Compound; Symmetry; System; Theory; Remark; Result
Ca2Pd3Au; R-3m, #166; -; DFT (r2SCAN); metallic, and in good metals electrons carry most of the heat; "κe (Wiedemann–Franz, 300 K) 59 W/(m·K); Pugh's ratio B/G 2.51; longitudinal elastic wave velocity (vl) 4.30 km/s; transverse sound velocity 2.19 km/s; average speed of sound 2.46 km/s; Debye temperature (ΘD) 273 K; κ_min 0.67 W/(m·K)"
Cr2CoGe; F-43m, #216; -; DFT (r2SCAN); -; "dNN(Cr–Co) 2.54 angstrom; nearest-neighbour Cr–Cr distance 2.54 angstrom; dNN(Cr–Ge) 2.54 angstrom"
Sr2MgMoO6; I4/m; -; r²SCAN + SOC; -; "spin splitting of the valence band 0.00 meV; coefficient α of the SOC-induced valence-band spin splitting 0.00 eV Å; spin-orbit-induced spin splitting in the conduction band 0.00 meV; k-linear conduction-band spin-splitting coefficient 0.00 eV Å"
Zr2SiN; P63/mmc, #194; -; DFT (r2SCAN); -; "D_calc 6.03 g/cc; E_hull (compound itself excluded from the hull) 228 meV atom⁻¹; cohesion energy 6.45 eV per atom; density of states at the Fermi energy 0.39 per eV per atom"
HfZr3F8; R3m; -; HSE06+D3; without LO-TO splitting; ω_max(Γ) 467 cm^-1
Ca2Mn2C2N; C2/m; -; DFT (r2SCAN); -; "fractional change in magnetic moment per fractional change in volume 1.20; bulk modulus 108 GPa"
Pt3Se2; R32, #155; -; rev-vdW-DF2; -; bulk modulus K 127 GPa
LaGaSe2; P21/m, #11; -; DFT-PBEsol; -; "harmonic mean of the directional hole effective masses 0.334 m₀; Voigt–Reuss–Hill shear modulus 38.21 GPa; Young's modulus (Voigt–Reuss–Hill average) 95.05 GPa; isotropic Poisson ratio (VRH) 0.244; longitudinal acoustic velocity (polycrystalline average) 4.213 km/s"
Zr2TaSe5Te; P1, #1; neutral vacant Se site (site 4 of 5), 36-atom supercell; r²SCAN+D3(BJ); -; "mean outward NN displacement Δr around the defect 0.348 angstrom; maximum host-atom displacement Δr_max 0.421 angstrom"
HfZrMnRu; P4mm, #99; -; DFT (r2SCAN); -; "mean Bader charge on hafnium atoms 1.25 e; mean Bader charge on zirconium atoms 1.27 e; mean Bader charge on manganese atoms -0.85 e; mean Bader charge on ruthenium atoms -1.66 e"
Y2Ru3Zn; R-3m, #166; -; DFT (r2SCAN); -; "ε2 at 3 eV excluding the intraband (Drude) term 15; ε2 at 5 eV excluding the intraband (Drude) term 6.5"
Li2PdH2; I4/mmm; -; DFT (r2SCAN); -; "solar absorptance at zero transmittance 48 %; spectral extent of optical hyperbolicity 1.44 eV; average interband ε₂ between 800 and 2500 nm 22"